Simulation summary

F6 Tl2 V1 [Fm3̄m], uniaxial [111] strain of +0.8%
functional: SCAN+rVV10
remark: doubtful: the average over energy may be far from the value at the Fermi level itself, and can even change the other way
density of states within about 0.2 eV of the Fermi level: 0.873 states/eV per atom

Ba1 Ca1 I6 Tl2 [R3]
functional: r2SCAN+rVV10
quadrupole coupling size (Ca): 0.114 MHz
highest NQR line (Ca): 0.024 MHz

Au3 Hf2 Pd1 [P4mm], Ti substitutional on Hf (TiHf) (next to 9 Au and 1 Pd), site fraction 1/8
functional: DFT (r2SCAN)
lattice constant a: 3.508 Å
lattice constant c: 8.649 Å
mean distance from the doped site to its 10 nearest neighbours: 2.849 Å
change in volume per atom: -1.026 %

Ga2 S2 Se2 Zn1 [C2]
functional: hybrid DFT (HSE06)
electronic permittivity: 5.84
refractive index: 2.42
birefringence: 0.014
reflectance below the gap: 0.172
electronic polarisability: 23.3 Å³ per formula unit

K2 O11 Ta4 [R3̄c]
functional: DFT (r2SCAN)
theoretical least direct gap: 4.01 eV
theoretical band gap with spin-orbit coupling: 3.74 eV

Pa1 Rb2 S6 Y2 [C2/m]
functional: hybrid DFT (HSE06)
theoretical band gap: 1.99 eV

α-boron oxide, calculated at 600 K
functional: DFT (r2SCAN)
lattice thermal conductivity (a): 6.1 W/(m K)
lattice thermal conductivity (b): 6.1 W/(m K)
lattice thermal conductivity (c): 3.2 W/(m K)

Al1 C1 Mn1 Y2 [P4/mmm]
functional: DFT (r2SCAN)
interband ε2 (3 eV): 12
interband ε2 (5 eV): 5.0

Au2 Bi1 In1 Sn1 [C2/m], Mössbauer signal from 119Sn nuclei
functional: r2SCAN+rVV10
isomer shift against CaSnO3 or SnO2 (Sn): 2.55 mm/s
quadrupole splitting (Sn): -0.26 mm/s
field gradient Vzz (Sn): 2.98 ×10²¹ V/m²
field gradient's asymmetry (Sn): 0.50

Ca3 Hf1 O7 Ti1 [I4mm], under 12 GPa pressure
functional: hybrid DFT (HSE06)
theoretical smallest direct gap: 3.832 eV

Ca1 Cr2 Se4 [P2/m], calculated at 600 K
functional: DFT (r2SCAN)
lattice thermal conductivity within one 100 nm grain (a): 2.9 W/(m K)
lattice thermal conductivity within one 100 nm grain (b): 3.9 W/(m K)
lattice thermal conductivity within one 100 nm grain (c): 1.8 W/(m K)

FeAu8 [I4/mmm]
functional: rMS-RPBEl
theoretical band gap: 0.00 eV